Computed values

compound & space group & system & functional & result \\
\hline
OsBr4 & Pbca & - & hybrid DFT (HSE06) & computed band gap E$_{g}$ 1.0 eV \\
Ag$_{2}$S$_{2}$SeTe & Cc & - & r²SCAN+rVV10 & bulk modulus B 26 GPa \\
brownmillerite Ca$_{2}$FeGaO$_{5}$(1 0 0) surface & - & terminated by 2 O, with O beneath, from the bulk band edges & r²SCAN+U & surface electron affinity (EA) 3.3 eV \\
CrNiPt$_{2}$ & P4/mmm & - & r²SCAN + SOC & m$_{orb}$(Cr) for M ∥ c 0.046 μ_B; m$_{orb}$(Pt) for M ∥ c -0.013 μ_B; Cr orbital moment for magnetization along the a axis 0.094 μ_B; Pt orbital moment for magnetization along the a axis -0.020 μ_B \\
Se$_{5}$Ti & Cmcm & - & DFT (r2SCAN) & hyperbolic bandwidth 0.00 eV; chroma C* 11; L* 73; CIELAB red–green component 2; b* component in CIE L*a*b* color space 10; solar absorptance α$_{s}$ (flat surface) 53 % \\
GeNa$_{4}$Si$_{3}$ & Pmm2 & - & DFT (r2SCAN) & E$_{f}$ 0.0 eV atom⁻¹ \\
Ag$_{4}$Al$_{4}$Mg$_{5}$ & I4/m & - & DFT (r2SCAN) & average Bader charge of Mg 1.50 e; average Bader charge of Ag -2.35 e; average Bader charge of Al 0.48 e \\
CRh$_{2}$RuY & P4/mmm & - & PET-OMat-S (machine-learned potential) & mean atomic volume 14 Å³ per atom \\